* AlCZr2 (space group R3m): HSE lowest zone-centre optic mode frequency (negative when imaginary) 158.8 cm⁻¹
* LuS4Ta (space group P2/c): HSE03 lowest zone-centre optic mode frequency (negative when imaginary) 65.33 cm⁻¹